Calculated properties

According to r²SCAN, Pt₃In₂ alloyed with Cu at 5 of 12 Pt positions and Pb at 2 of 8 In positions (remark: it fails the test of stability) has a volume change on forming from the elements of -3.39 %, a heat of formation of -0.316 eV/atom and an energy above competing phases of 0.081 eV/atom.
At the r²SCAN level, the NiGa₅ phase shows a volume change on forming from the elements of -11.3 %, a heat of formation of -88.8 kJ/mol, an energy above competing phases of 14.4 kJ/mol, a Young's modulus of 136 GPa, a bulk modulus of 91 GPa and a shear modulus of 55 GPa.